Computed values

## MnSnSb$_{2}$O$_{8}$ (Cmmm)
HSE06 results
sizes of the largest moments within atomic spheres (Mn): 4.20 μB

## strontium ferrate(IV) (C222$_{1}$)
HSE06 results
sizes of the largest moments within atomic spheres (Fe): 3.31 μB
sizes of the largest moments within atomic spheres (O): 0.14 μB
measured: SrFeO3 (Pm-3m): ordered moment 0.3 μB (for O, approximate value, neutron diffraction); SrFeO3 (perovskite, Pm-3m): ordered moment 2.7 μB (for Fe, 77 K, helical spin structure)

## Ag3MnO4 (C2/c)
HSE06 results
sizes of the largest moments within atomic spheres (Mn): 1.65 μB

## Cr$_{3}$(P$_{2}$O$_{7}$)$_{2}$ (P2$_{1}$/c)
HSE06 results
sizes of the largest moments within atomic spheres (Cr): 2.81 μB

## Cs2 F6 Na1 Ru1 (Fm-3m, No. 225)
HSE06 results
sizes of the largest moments within atomic spheres (Ru): 0.66 μB

## cesium uranium chloride (CsUCl$_{4}$) (C2/c)
HSE06 results
sizes of the largest moments within atomic spheres (U): 2.59 μB

## Bi$_{2}$CoSbO$_{8}$ (Cmmm)
HSE06 results
sizes of the largest moments within atomic spheres (Co): 2.60 μB

## MgV$_{3}$O(PO$_{4}$)$_{3}$ (P2$_{1}$)
HSE06 results
sizes of the largest moments within atomic spheres (V): 1.57 μB

## calcium bismuth chromium oxide (Ca$_{2}$BiCrO$_{6}$) (Cmc2$_{1}$)
HSE06 results
sizes of the largest moments within atomic spheres (Cr): 0.80 μB

## SrCr(PO$_{4}$)$_{2}$ (C2/m)
HSE06 results
sizes of the largest moments within atomic spheres (Cr): 1.72 μB

## sodium iron aluminum oxide (Na$_{4}$Fe$_{3}$AlO$_{8}$) (P1)
HSE06 results
sizes of the largest moments within atomic spheres (Fe): 3.79 μB
sizes of the largest moments within atomic spheres (O): 0.15 μB

## Na2Ag2MnCl6 (C2/m)
HSE06 results
sizes of the largest moments within atomic spheres (Mn): 4.49 μB

## ScCr(BO$_{3}$)$_{2}$ (R$\bar{3}$)
HSE06 results
sizes of the largest moments within atomic spheres (Cr): 2.50 μB

## LiTb2FeO6 (R-3)
HSE06 results
remark: 4f moments left out
sizes of the largest moments within atomic spheres (Fe): 2.66 μB

## CaCuMg14O16 (Pmmm)
HSE06 results
sizes of the largest moments within atomic spheres (Cu): 0.74 μB

## Ni$_{3}$MoO$_{4}$(TeO$_{3}$)$_{2}$ (P2$_{1}$2$_{1}$2$_{1}$)
HSE06 results
sizes of the largest moments within atomic spheres (Ni): 1.71 μB